Computed values

NbWVSi$_{6}$ (niobium tungsten vanadium silicide) (space group Fmm2)
functional: PBEsol
conventional cell volume (Z = 4): 485.6 Å³
volume per atom: 13.49 Å³

beta-brass (ZnCu) (space group Pm-3m)
functional: LAK
conventional cell volume (Z = 1): 26.40 Å³

Ga4SeSTe4 (space group P1, triclinic)
functional: MACE-MPA-0 (machine-learned potential)
unit cell volume (10 atoms): 305.9 Å³

CsRb2Ag3As2 (space group R-3m)
functional: PET-MAD-S 1.6 (machine-learned potential)
volume of the unit cell (hexagonal axes, 24 atoms): 740.5 Å³

CsCl-type TlLa
functional: LDA
cell volume: 58.19 Å³
number of formula units Z: 1

LiAg$_{2}$TaSe$_{4}$ (lithium silver tantalum selenide) (space group I-4)
functional: PBEsol
unit cell volume (16 atoms): 402.5 Å³

La3SnC2 (space group I4/mmm)
functional: PBEsol
conventional cell volume: 285.0 Å³
number of formula units Z: 2

SnHgCu$_{2}$SSe$_{3}$ (space group Cm)
functional: vdW-DF-cx
cell volume V: 390.6 Å³
number of formula units Z: 2

C18H17F3N2 (space group P-1)
functional: r2SCAN+rVV10
unit cell volume: 763.2 Å³
number of formula units Z: 2

Tm$_{2}$SeS$_{2}$ (space group C2)
functional: r2SCAN
volume of the unit cell (20 atoms): 504.0 Å³

MgZn$_{6}$O$_{7}$ (magnesium zinc oxide) (space group Cm)
functional: SevenNet-0 (machine-learned potential)
cell volume (Z = 2): 347.1 Å³

Zn$_{4}$InAlO$_{7}$ (zinc indium aluminum oxide) (space group P6$_{3}$/mmc)
functional: PBE
unit cell volume: 310.8 Å³
number of atoms in the cell: 26

Th3N4 (space group R-3m)
functional: optB86b-vdW
unit cell volume (hexagonal axes, Z = 3): 353.0 Å³

HfGe (space group Fm-3m)
functional: PET-OMAD-S (machine-learned potential)
conventional cell volume: 154.3 Å³
number of formula units Z: 4

CsRbSe (cesium rubidium selenide) (space group P4/nmm)
functional: SevenNet-0 (machine-learned potential)
volume of the conventional unit cell: 288.4 Å³
number of formula units Z: 2

intermetallic PtAg$_{2}$ (space group I4/mmm)
functional: SCAN
unit cell volume (6 atoms): 96.57 Å³